Crystal  Space group  System  Method  Empty surface states below conduction bottom [eV]  Tensile surface stress averaged over directions [N/m]
SrZr(BO3)2  R-3  (01-12) surface, ending in O over B, O, O and SrZr  r²SCAN  0.15  0.4
chalcopyrite CdSiAs2(1 1 0) slab  -  outermost layer As, subsurface CdSi  r²SCAN  0.24  0.9
La2NiMnO6(1 0 -1) slab  P21/c, #14  outermost layer O, subsurface O and O  r²SCAN+U  0.48  1.1